Calculated properties

With DFT (r2SCAN), we obtain for cubic YScNiRh (space group F-43m) a Bader partial charge averaged over Y sites of 1.56 e, a Bader partial charge averaged over Sc sites of 1.52 e, a Bader partial charge averaged over Ni sites of -1.21 e and a Bader partial charge averaged over Rh sites of -1.87 e.
With DFT (r2SCAN), we obtain for rhombohedral MnCo3Si4 (space group R3) a Mn 3d partial density of states at the Fermi level per eV per Mn atom of 0.23, a Co 3d partial density of states at the Fermi level per eV per Co atom of 0.073 and a Si 3p partial density of states at the Fermi level per eV per Si atom of 0.017.